Computed values

With HSE06 with spin–orbit coupling, we obtain for electrons in Bi2O2Se [I4/mmm] a thermopower at 900 K for a doping level of 1e+18 cm⁻³ of -378 μV K⁻¹, a thermopower at 900 K for a doping level of 1e+19 cm⁻³ of -277 μV K⁻¹ and a thermopower at 900 K for a doping level of 1e+20 cm⁻³ of -142 μV K⁻¹.
Calculations on Fe2CoRh [P4/mmm] with r2SCAN meta-GGA yield a principal component of the electric field gradient at the iron site of -0.43 ×10²¹ V/m², a ηQ(Fe) of 0.00, a principal component of the electric field gradient at the cobalt site of -0.51 ×10²¹ V/m², a ηQ(Co) of 0.00, a magnitude of e²qQ/h at the Co site of 5.22 MHz and a highest NQR transition frequency for Co of 1.12 MHz.
With r2SCAN with spin–orbit coupling, we obtain for Cu2ZnTiS4 [I-42m] (remark: The undoped crystal's own electrons and holes change the coefficient by 10 μV/K or more up to 10¹⁸ per cm³ at 600 K and up to 10¹⁹ at 900 K, and the second set's often at heavier doping and lower temperature too. Those values, of which some even have their sign reversed, hang on the gap, and on giving electrons and holes the same relaxation time. r2SCAN usually makes a gap too narrow. HSE06 gives these bands a gap of 1.64 eV) a conductivity-to-relaxation-time ratio (undoped, a direction, 600 K) of 0.0084 ×10¹⁸ per Ω m s, a conductivity-to-relaxation-time ratio (undoped, a direction, 900 K) of 0.17 ×10¹⁸ per Ω m s, an intrinsic c-axis conductivity per unit relaxation time (σc/τ) at T = 600 K of 0.0026 ×10¹⁸ per Ω m s and an intrinsic c-axis conductivity per unit relaxation time (σc/τ) at T = 900 K of 0.054 ×10¹⁸ per Ω m s.
Calculations on melilite-type Eu2MgSi2O7 with r2SCAN meta-GGA yield a number of electrons in occupied 2p states per O atom of 4.9 and a centre of gravity of the occupied O 2p states with respect to the top of the valence band of -6.69 eV.
Calculations on a chemically disordered alloy of Ti1.5Al0.5O3 [P-1] with HSE06 hybrid DFT yield a calculated electronic band gap of 1.9 eV.
Calculations on BiZnO3 [R3] with r2SCAN meta-GGA yield a crystallographic density Dx of 8.44 g/cm3, a decomposition energy (negative if stable) of 116 meV/atom and a cohesive energy of the solid of 3.65 eV/atom.
With r2SCAN meta-GGA, we obtain for TiMo2CoP4 [P-3m1] a ⟨V_Bader⟩(Ti) of 9.8 Å^3, a ⟨V_Bader⟩(Mo) of 13.7 Å^3, a ⟨V_Bader⟩(Co) of 9.5 Å^3 and a ⟨V_Bader⟩(P) of 16.2 Å^3.
With r2SCAN meta-GGA, we obtain for ordered ZrAsSe0.5S0.5 [Imm2] a wavelength of the dip in reflectivity of 450 nm and a reflectivity at the dip wavelength of 41 %.
Calculations on Cu7Cd4As [Pnnm] with r2SCAN meta-GGA yield a worst-axis resistivity scaling figure of merit ρ0 × λ of 19.0 ×10⁻¹⁶ Ω m².
With r2SCAN meta-GGA, we obtain for Ba5Rh [Pmma] a saturation magnetic polarisation Js of 0.004 T and a spin polarization at EF of 2 %.
With r2SCAN meta-GGA, we obtain for MgPd2Al9 [I4_1/amd] a plasma frequency of 3.81 eV, a root-mean-square Fermi velocity of 6.08 ×10⁵ m/s, a product of resistivity and mean free path of 22.2 ×10⁻¹⁶ Ω m², a minimum plasma frequency of 3.53 eV, a largest principal plasma frequency of 3.95 eV and a ρ × λ (best axis) of 21.3 ×10⁻¹⁶ Ω m².
With r2SCAN meta-GGA, we obtain for Y2PtZn [P2_1/m] a density of states at the Fermi energy including spin-orbit interaction of 0.71 per eV per atom and a cohesive energy Ec including the spin-orbit interaction of 4.57 eV/atom.
With HSE06 hybrid DFT, we obtain for Na3Cu2SbO6 [C2/m] a calculated minimum direct band gap of 3.97 eV and a calculated band gap including spin-orbit coupling of 3.88 eV.
With r2SCAN meta-GGA, we obtain for MgRhSb [F-43m] a Rh 4d partial density of states at the Fermi level per eV per Rh atom of 0.70, a Sb 5s partial density of states at the Fermi level per eV per Sb atom of 0.049 and a Sb 5p partial density of states at the Fermi level per eV per Sb atom of 0.68.
Calculations on Sr2Ca4As3F2 [I4/mmm] with r2SCAN meta-GGA yield a worst-axis resistivity scaling figure of merit ρ0 × λ of 919 ×10⁻¹⁶ Ω m².
With r2SCAN+rVV10, we obtain for TlMgScCl6 [P-31c] a ⟨V_Bader⟩(Tl) of 32.7 Å^3, a ⟨V_Bader⟩(Mg) of 5.5 Å^3, a ⟨V_Bader⟩(Sc) of 9.6 Å^3 and a ⟨V_Bader⟩(Cl) of 32.5 Å^3.
With r2SCAN+rVV10, we obtain for the LaH2(110) (Fm-3m)/ZnGeAs2(110) (I-42d) interface (remark: this method failed a lab check: work of separation) a work of separation of 1.95 J/m2.
Calculations on LiPd6Si4 [P-6m2] with r2SCAN meta-GGA yield an electronic DOS at the Fermi energy of 0.22 per eV per atom.
With HSE06 hybrid DFT, we obtain for ordered Si0.5Sn0.5 [Pnnm] a calculated electronic band gap of 0.7 eV.
With r2SCAN meta-GGA, we obtain for TiS2 [I4/m] (remark: elastically unstable) a crystallographic density Dx of 2.75 g/cm3. Experimentally, TiS2 (CdI2 type, P-3m1) has a density of 3.242 g/cm³ (single crystal, measured density).
With r2SCAN meta-GGA, we obtain for Cd(OH)2 [Cm] a principal component of the electric field gradient at the cadmium site of -2.72 ×10²¹ V/m² and a ηQ(Cd) of 0.23.
With r2SCAN meta-GGA, we obtain for δ-VO(PO4) a number of electrons in occupied 3d states per V atom of 2.9, a centre of gravity of the occupied V 3d states with respect to the top of the valence band of -3.74 eV, a number of electrons in occupied 3p states per P atom of 1.0, a centre of gravity of the occupied P 3p states with respect to the top of the valence band of -5.29 eV, a number of electrons in occupied 2p states per O atom of 4.8 and a centre of gravity of the occupied O 2p states with respect to the top of the valence band of -2.92 eV.
With r2SCAN meta-GGA, we obtain for Nb2Ir2GeSi [Pm] an average Nb Bader charge of 1.50 e, an average Ir Bader charge of -1.65 e, an average Ge Bader charge of 0.00 e and an average Si Bader charge of 0.29 e.
Calculations on BaZnOS [P6_3mc] with r2SCAN meta-GGA yield a lowest optical phonon frequency at Γ (imaginary shown as negative) of 50.19 1/cm, a one-third of the trace of the high-frequency dielectric tensor of 4.580, a direction-averaged n(0) of 2.140 and a linear birefringence (e-ray index minus o-ray index) of -0.202.